Computed values

* C10H10AgBF4N4S [P21212]: r2SCAN+rVV10 shifted to the HSE06 gap onset of direct absorption at 1 per μm 4.02 eV, calculated onset above band gap 0.04 eV, onset of direct absorption at 10 per μm 4.25 eV, direct absorption at 589 nm 0.00 per μm, efficiency of an ideal solar cell 0.5 μm thick by direct absorption 0.0 %
* SbHCl₆ [#2]: r2SCAN+rVV10 shifted to the HSE06 gap onset of direct absorption at 1 per μm 3.35 eV, calculated onset above band gap 0.10 eV, onset of direct absorption at 10 per μm 3.62 eV, direct absorption at 589 nm 0.00 per μm, efficiency of an ideal solar cell 0.5 μm thick by direct absorption 1.9 %
* PbRb₆Cl₈ [#148]: r2SCAN shifted to the HSE06 gap + spin-orbit coupling onset of direct absorption at 1 per μm 4.62 eV, calculated onset above band gap 0.04 eV, onset of direct absorption at 10 per μm 4.62 eV, direct absorption at 589 nm 0.00 per μm, efficiency of an ideal solar cell 0.5 μm thick by direct absorption 0.0 %
* UGaLiCl₆ [#163]: r2SCAN+U shifted to the HSE06 gap onset of direct absorption at 1 per μm 3.00 eV, calculated onset above band gap 0.15 eV, onset of direct absorption at 10 per μm 4.83 eV, direct absorption at 589 nm 0.00 per μm, efficiency of an ideal solar cell 0.5 μm thick by direct absorption 3.2 %
* CuTlLiF₆ [#163]: r2SCAN shifted to the HSE06 gap onset of direct absorption at 1 per μm 3.26 eV, calculated onset above band gap 0.02 eV, onset of direct absorption at 10 per μm 4.53 eV, direct absorption at 589 nm 0.00 per μm, efficiency of an ideal solar cell 0.5 μm thick by direct absorption 2.1 %
* ReWScBa₄O₁₂ [#160]: r2SCAN shifted to the HSE06 gap onset of direct absorption at 1 per μm 3.49 eV, calculated onset above band gap 0.23 eV, onset of direct absorption at 10 per μm 3.74 eV, direct absorption at 589 nm 0.00 per μm, efficiency of an ideal solar cell 0.5 μm thick by direct absorption 1.6 %
* ScAc₂Rb₃S₆ [#12]: r2SCAN+rVV10 shifted to the HSE06 gap onset of direct absorption at 1 per μm 3.61 eV, calculated onset above band gap 0.21 eV, onset of direct absorption at 10 per μm 3.80 eV, direct absorption at 589 nm 0.00 per μm, efficiency of an ideal solar cell 0.5 μm thick by direct absorption 0.8 %
* PbNiSi2O6 [C2/c]: r2SCAN+U shifted to the HSE06 gap onset of direct absorption at 1 per μm 4.97 eV, calculated onset above band gap 0.09 eV, onset of direct absorption at 10 per μm 5.84 eV, direct absorption at 589 nm 0.00 per μm, efficiency of an ideal solar cell 0.5 μm thick by direct absorption 0.0 %
* Cs2RbAl3F12 [R-3m]: r2SCAN shifted to the HSE06 gap onset of direct absorption at 1 per μm 9.39 eV, calculated onset above band gap 0.10 eV, onset of direct absorption at 10 per μm 10.60 eV, direct absorption at 589 nm 0.00 per μm, efficiency of an ideal solar cell 0.5 μm thick by direct absorption 0.0 %
* cerussite (lead carbonate): r2SCAN shifted to the HSE06 gap onset of direct absorption at 1 per μm 5.20 eV, calculated onset above band gap 0.57 eV, onset of direct absorption at 10 per μm 5.71 eV, direct absorption at 589 nm 0.00 per μm, efficiency of an ideal solar cell 0.5 μm thick by direct absorption 0.0 %
* C16H13BrN2O4S [P-1]: r2SCAN+rVV10 shifted to the HSE06 gap onset of direct absorption at 1 per μm 2.93 eV, calculated onset above band gap 0.06 eV, onset of direct absorption at 10 per μm 2.99 eV, direct absorption at 589 nm 0.00 per μm, efficiency of an ideal solar cell 0.5 μm thick by direct absorption 4.7 %
* ScZnCsS₃ [#63]: r2SCAN+rVV10 shifted to the HSE06 gap onset of direct absorption at 1 per μm 3.24 eV, calculated onset above band gap 0.06 eV, onset of direct absorption at 10 per μm 3.74 eV, direct absorption at 589 nm 0.00 per μm, efficiency of an ideal solar cell 0.5 μm thick by direct absorption 2.5 %
* strontium lanthanum gallate [#63]: r2SCAN shifted to the HSE06 gap onset of direct absorption at 1 per μm 5.47 eV, calculated onset above band gap 0.64 eV, onset of direct absorption at 10 per μm 6.15 eV, direct absorption at 589 nm 0.00 per μm, efficiency of an ideal solar cell 0.5 μm thick by direct absorption 0.0 %
* Cs₂TeBr₄Cl₂ [#139]: r2SCAN+rVV10 shifted to the HSE06 gap onset of direct absorption at 1 per μm 2.99 eV, calculated onset above band gap 0.37 eV, onset of direct absorption at 10 per μm 3.07 eV, direct absorption at 589 nm 0.00 per μm, efficiency of an ideal solar cell 0.5 μm thick by direct absorption 4.0 %
* potassium hexafluorobromate [#166]: r2SCAN shifted to the HSE06 gap onset of direct absorption at 1 per μm 5.04 eV, calculated onset above band gap 0.03 eV, onset of direct absorption at 10 per μm 5.05 eV, direct absorption at 589 nm 0.00 per μm, efficiency of an ideal solar cell 0.5 μm thick by direct absorption 0.0 %
* C8H7BF4O2Si [P-1]: r2SCAN+rVV10 shifted to the HSE06 gap onset of direct absorption at 1 per μm 4.64 eV, calculated onset above band gap 0.09 eV, onset of direct absorption at 10 per μm 5.01 eV, direct absorption at 589 nm 0.00 per μm, efficiency of an ideal solar cell 0.5 μm thick by direct absorption 0.0 %